First-principles data

YGe2 [Cmmm, no. 65] | r²SCAN | unit cell volume (Z = 4): 257.9 Å³
CdHgZn2Te4 [Cm, no. 8] | PET-OMat-S (machine-learned potential) | cell volume V: 528.2 Å³ | number of formula units Z: 2
Ti2Pt9Ga [P4/mmm, no. 123] | r²SCAN | unit-cell volume (12 atoms): 180.2 Å³
HgZn5S3Se3 [P3m1, no. 156] | HSE06 | unit-cell volume: 270.1 Å³ | number of atoms in the cell: 12
SnSiO4 [F-43m] | PBE | volume of the unit cell: 548.8 Å³ | number of formula units Z: 4
rhombohedral AgBiSe2 | r²SCAN+rVV10 | volume of the unit cell (hexagonal axes): 292.6 Å³ | number of formula units Z: 3
KMgSn [P4/nmm] | PBE | conventional cell volume (6 atoms): 203.9 Å³
Ge3Pb11 [R3m, no. 160] | rev-vdW-DF2 | unit-cell volume (hexagonal axes, 42 atoms): 1670 Å³
TiNbVN3 [C2, no. 5] | r²SCAN | unit cell volume: 116.3 Å³ | number of formula units Z: 2 | volume per atom: 9.690 Å³
TiTaMnIr [F-43m] | PBEsol | unit cell volume: 229.9 Å³ | number of atoms in the cell: 16 | volume per atom: 14.37 Å³
BaCa3Te4 [Cmmm, no. 65] | PBEsol | volume of the conventional unit cell: 541.2 Å³ | number of formula units Z: 2
Mn3Sn2Al [Cmmm] | PBEsol (remark: not the ground state) | volume of the conventional unit cell: 180.5 Å³ | number of atoms in the cell: 12